First-principles data

PET-MAD-S 1.6 (machine-learned potential) run on half-Heusler SnCuMg finished: unit cell volume (Z = 4) = 236.2 Å³
PET-MAD-S 1.6 (machine-learned potential) run on Rb2SeCl4IBr (I4mm, tetragonal) finished: unit cell volume = 576.2 Å³, number of atoms in the cell = 18, volume per atom = 32.01 Å³
MACE-MPA-0 (machine-learned potential) run on CoGe2NiSi4 (Pm, monoclinic) finished: unit-cell volume (8 atoms) = 121.6 Å³
PET-OMat-S (machine-learned potential) run on NiCoVSi3 (R3m, rhombohedral) finished: unit cell volume (hexagonal axes, 18 atoms) = 237.9 Å³, volume per atom = 13.22 Å³
PBEsol run on VTiC2 (Fd-3m, cubic) finished: volume of the conventional unit cell = 597.1 Å³, number of atoms in the cell = 64, volume per atom = 9.329 Å³
r2SCAN run on ordered Ta0.5Nb0.5W2 (P-3m1, trigonal) finished: cell volume (6 atoms) = 98.76 Å³
r2SCAN run on SrCuF4 (I4/mcm) finished: unit cell volume = 339.4 Å³, number of formula units Z = 4
PBEsol run on Mn2CeBaO6 (P4/mmm, tetragonal) finished: volume of the unit cell = 114.9 Å³, number of formula units Z = 1, volume per atom = 11.49 Å³
HSEsol run on Tl2SeO4 (Pnma, orthorhombic) (remark: it relaxed far from the starting structure) finished: unit cell volume (28 atoms) = 526.4 Å³, volume per atom = 18.80 Å³
revPBE run on SrN2O6 (Pa-3, cubic) finished: cell volume (Z = 4) = 537.1 Å³
PET-OMat-S (machine-learned potential) run on In2AlGa5As8 (Cm) finished: unit cell volume = 807.3 Å³, number of formula units Z = 2
PBEsol run on MgZnO2 (Cm) finished: unit cell volume = 284.5 Å³, number of atoms in the cell = 24